First-principles data

Compound, Symmetry, Theory, Remark, Result
Al2Sc2InYN6, C2, PET-OMAD-S (machine-learned potential), -, unit-cell volume (Z = 2) 265.3 Å³
CsHf8Cu4Si8P4Se4Br, Cmmm, r2SCAN+rVV10, -, unit-cell volume (Z = 2) 1102 Å³
V2Rh3Ir3, Pm, r²SCAN, -, conventional cell volume (8 atoms) 108.7 Å³
Al2Ca3O6, I4/mmm, r²SCAN, -, cell volume (Z = 2) 252.3 Å³; volume per atom 11.47 Å³
Al4GaInSe6, Cm, HSE06+D3, -, unit cell volume (Z = 2) 633.1 Å³; volume per atom 26.38 Å³
TlBF4, F-43m, r²SCAN, -, unit cell volume (24 atoms) 436.1 Å³
GaInCu2O4, P-3m1, PBE+U, -, unit cell volume 102.5 Å³; number of formula units Z 1
Cu2ThP2, P-3m1, DFT-LDA, -, unit cell volume (5 atoms) 85.40 Å³
RhFeCaP2, C2, GGA-PBEsol, doubtful: it relaxed to a cell whose proportions differ from the given one's by over 8%, volume of the unit cell (Z = 6) 437.6 Å³; volume per atom 14.59 Å³
SnHgAg2Se3Te, Cm, HSE12, -, unit cell volume 472.0 Å³; number of atoms in the cell 16; volume per atom 29.50 Å³
ScIrPdGa, F-43m, r²SCAN, -, cell volume V (Z = 4) 247.7 Å³; volume per atom 15.48 Å³
Sn2NbZrTe8, Pm, r2SCAN+D3(BJ), -, volume of the unit cell 378.3 Å³; number of atoms in the cell 12